Computed values

compound, space group, case, method, E_g (G0W0/r2SCAN) [eV], smallest same-spin direct gap from G0W0 on top of r²SCAN [eV], CBM exchange splitting ΔE_ex (G₀W₀/r²SCAN) [eV], valence band edge spin splitting (G0W0 on r2SCAN) [eV]
orthorhombic ZnNiMnO4, "Imma, No. 74", start: r²SCAN, G0W0 from r2SCAN, 1.33, 1.65, 0.28, 0.22
infinite-layer SrFeO2, -, start: r²SCAN, G0W0 from r2SCAN, 0.93, 1.26, 0.00, 0.00
tetragonal chromium antimonate (CrSbO4), "I41md, No. 109", start: r²SCAN, G0W0 from r2SCAN, 2.23, 2.71, 0.00, 0.00